DFT results

We ran r2SCAN+U on triclinic CuMn2P2O8 in #2 and found that its number of 3d electrons per copper atom in filled states is 9.2, its occupied Cu 3d band centre relative to the VBM is -2.59 eV, its number of 3d electrons per manganese atom in filled states is 5.1, its occupied Mn 3d band centre relative to the VBM is -2.42 eV, its number of 3p electrons per phosphorus atom in filled states is 1.0 and its occupied P 3p band centre relative to the VBM is -6.51 eV. We ran r²SCAN on monoclinic Eu3CaN2H2 in #8 and found that its E_f is -0.9 eV atom⁻¹. When monoclinic ReCs2ClF6 in #12 is calculated with r²SCAN, the energy above the ground-state hull is 44 meV per atom, the E_coh is 4.10 eV atom⁻¹, the crystallographic density Dx is 4.49 g/cm^3 and the ΔEf with SOC is -2.548 eV atom⁻¹. We ran r²SCAN on hexagonal Bi2IrZr6 in #189 and found that its Bi-site field-gradient asymmetry parameter is 0.00. When the cubic SiGe (110)/monoclinic Ca3WO6 (010) interface is calculated with r2SCAN+rVV10 with HSE06 band edges, the valence band discontinuity ΔEv (positive if higher in the film) is 4.26 eV and the conduction band discontinuity ΔEc (positive if higher in the film) is 0.644 eV. When cubic InZrPt2 (111) in #225 (outermost layer half a plane of In, subsurface Pt) is calculated with r²SCAN, the surface energy is 1.3 J/m^2. When conduction electrons in monoclinic Sn3SrSe4 in #6 is calculated with r2SCAN + spin-orbit coupling (remark: The undoped crystal's own electrons and holes change the coefficient by 10 μV/K or more up to 10¹⁸ per cm³ at 900 K, and the second set's often at heavier doping and lower temperature too. Those values hang on the gap, and on giving electrons and holes the same relaxation time. r2SCAN usually makes a gap too narrow. HSE06 gives these bands a gap of 0.83 eV), the peak relaxation-time-normalized power factor at 300 K is 9.5 ×10¹⁰ W/(m K² s), the peak relaxation-time-normalized power factor at 600 K is 23 ×10¹⁰ W/(m K² s) and the peak relaxation-time-normalized power factor at 900 K is 43 ×10¹⁰ W/(m K² s). When WRh3 on AlN(000-1) is calculated with r²SCAN, the interfacial energy is 2.48 J/m^2. When cubic GaLiC in #216 is calculated with LC-ωPBE, the computed band gap Eg is 6.1 eV. We ran r2SCAN with HSE06 band edges on Al at the Hf position (AlHf) in tetragonal HfBaN2 in #129 (in the growth that favours it most) and found that its defect formation energy ΔHD,q (q = +1, EF = EV) is 2.79 eV, its defect formation energy ΔHD,q (q = 0, EF = EV) is 2.17 eV and its defect formation energy ΔHD,q (q = -1, EF = EV) is 2.88 eV. When substitutional P at the SiO2/Si(001) interface, Si site, abrupt interface model (1.69×10¹⁴ per cm²) is calculated with HSE06 (remark: energies inside the oxide are probably several eV too high; an idealized interface; this method failed its lab check), the energy difference ΔE for Si-site substitution in bulk-like Si, measured from the main interface site is 0.19 eV, the energy for Si-site substitution in the second atomic layer of Si with respect to the main interfacial site is 0.00 eV and the ΔE (substituting for Si in bulk SiO2, relative to the main interface site) is 4.59 eV. When orthorhombic Li3P7 in #19 is calculated with r²SCAN, the number of 3p electrons per phosphorus atom in filled states is 3.6 and the occupied P 3p band centre relative to the VBM is -3.33 eV. When triclinic InScTeS5 in #1 is calculated with PET-MAD-S 1.6 (machine-learned potential), the shear modulus (VRH average) is 9.81 GPa, the VRH Young's modulus is 24.94 GPa, the ν_VRH is 0.271, the longitudinal wave velocity of the polycrystalline aggregate is 3.079 km s⁻¹, the polycrystalline shear wave velocity is 1.727 km s⁻¹ and the Debye temperature derived from elastic moduli is 187.9 K. When hexagonal Ga3RhZr3Ge2 in #189 is calculated with HSE06, the computed band gap Eg is 0.0 eV. We ran r²SCAN on hcp Rh and found that its N(E) within ~0.2 eV of EF is 1.649 states/eV per atom, its average vF is 3.880 10⁵ m/s and its energy relative to fcc is 45.39 meV per atom. When triclinic Bi2TlCl7 (100) in #2 (outermost layer Cl, subsurface Tl and Cl) is calculated with r2SCAN+rVV10, the outward shift δz of outer Cl atoms with respect to mid-slab is 0.07 Å. We ran mBEEF on tetragonal Rh4TiZrHf6 in #107 and found that its E_f is -0.7 eV atom⁻¹. We ran LDA (VWN) on orthorhombic VTi2Si3 in #38 (+1% biaxial strain in the (010) plane, other dimensions held) and found that its N(E) within ~0.2 eV of EF is 0.676 states/eV per atom. When Ag on Tb's site in TbErAg2Se4 in Cmm2 is calculated with r2SCAN with HSE06 band edges (remark: 4f levels left out), the ε(0/-) − Ev is 0.02 eV, the Ec − ε(0/-) is 1.80 eV, the ε(-/2-) − Ev is 0.10 eV and the Ec − ε(-/2-) is 1.72 eV. We ran r²SCAN on CoNi2 in I4/mmm and found that its real part of the dielectric constant at a wavelength of 633 nm is -9.7 and its dielectric loss factor ε″ at 633 nm wavelength is 23. When tetragonal ZnZr5Sb2 in #140 is calculated with r²SCAN, the Sb quadrupolar coupling constant CQ (absolute value) is 159 MHz and the frequency of the uppermost Sb NQR line is 42.6 MHz. We ran HSE06 on Bi at the Zr position (BiZr) in melt-quenched amorphous O0.6667Zr0.3333 (mean over sites) (remark: this method failed its lab check; a learned potential made the glass) and found that its ε(+/-) − Ev is 1.72 eV and its Ec − ε(+/-) is 3.49 eV. When monoclinic In2Nb5 in #12 is calculated with r²SCAN, the shear modulus is 54.3 GPa, the Young's modulus E is 145 GPa, the negative ratio of transverse to axial strain is 0.34, the crystallographic density Dx is 8.66 g/cm^3, the bulk modulus −V(∂P/∂V) is 151 GPa and the universal anisotropy index A^U is 0.98. When triclinic Ga5Al3P4As4 in #2 is calculated with HSE06 (remark: doubtful: it includes the strain energy of another functional's geometry), the formation energy referenced to the C2/m phases of Al2PAs and Ga2PAs is 13.51 meV per atom.